According to PBE, CeOs2Ir2B4 (space group P42, tetragonal) has a volume of the conventional unit cell of 232.4 Å³ and a number of formula units Z of 2.

According to r²SCAN, Li8LuScTi4Te13 (space group P3m1, trigonal) has a unit cell volume of 671.0 Å³ and a number of formula units Z of 1.

According to r²SCAN, AgRhTeO6 (space group P-31c, trigonal) has a unit cell volume of 221.8 Å³, a number of atoms in the cell of 18 and a volume per atom of 12.32 Å³.

According to rev-vdW-DF2, Ta2Te3 (space group C2/m, monoclinic) has a volume of the conventional unit cell of 524.2 Å³, a number of atoms in the cell of 20 and a volume per atom of 26.21 Å³.